DFT results

## rhombohedral niobium manganese germanide (Nb2Mn3Ge) [R-3m]
r2SCAN meta-GGA results
total magnetic moment per atom: 0.0 μ_B/atom

## K2MgCoH6 [P-3m1], at 7.5 GPa
PET-OMAD-S (machine-learned potential) results
volume per atom: 11 Å³/atom

## monoclinic C9H10O2 [P21]
r²SCAN+rVV10 results
energy above the convex hull: 134 meV atom⁻¹
E_coh: 4.95 eV per atom
ρ: 1.35 g cm⁻³

## cubic palladium carbide (Pd8C) [Fm-3m]
r2SCAN meta-GGA results
volume per atom: 14 Å³/atom

## SnPTe3 [Pc]
r²SCAN+rVV10 results
energy above the convex hull: 75 meV atom⁻¹
E_coh: 2.95 eV per atom
ρ: 5.62 g cm⁻³
formation enthalpy with spin-orbit coupling: -0.037 eV per atom
measured: SnPTe3 (phase not stated): density = 6.18 g/cm³

## tetragonal intermetallic Sr2Pd3CuBi4 [P-4m2], under uniaxial strain of -2.4% in the [100] direction
r2SCAN meta-GGA results
density of states N(E) averaged over approximately EF ± 0.2 eV: 0.432 states/eV per atom
axial stress under uniaxial loading (tensile positive): -0.851 GPa

## monoclinic gallia, complex of N on the O site and Ti on the Ga site
PBE0 results
remark: N_O–Ti_Ga(+4) may not be converged
(2+/4+) level relative to the valence band maximum: 0.93 eV

## ZnAlSbSe [Pca21]
r²SCAN+rVV10 results
bulk modulus B0: 59 GPa